DFT results

* Bi2Ta3S6 (P63/mcm): r2SCAN field gradient Vzz (Bi) 82.1 ×10²¹ V/m², field gradient's asymmetry (Bi) 0.00, quadrupole coupling size (Bi) 838 MHz, highest NQR line (Bi) 140 MHz, field gradient Vzz (Ta) -10.8 ×10²¹ V/m², field gradient's asymmetry (Ta) 0.29
* tetragonal LaScSi (I4/mmm): r2SCAN percent change of axes for 1 percent of volume (a) 0.33, percent change of axes for 1 percent of volume (c) 0.34
* PmAlSi (I41md): r2SCAN density 5.18 g/cm³, energy above competing phases -89 meV/atom, states at Fermi level 0.06 per eV per atom
* SrIn2S4 (Fddd), Sn on In's site, site 32h at 0.12 0.25 0.49: r2SCAN+rVV10 with HSE06 band edges unpaired electrons (charge +1) 0.00, unpaired electrons (charge 0) 1, unpaired electrons (charge -1) 0.00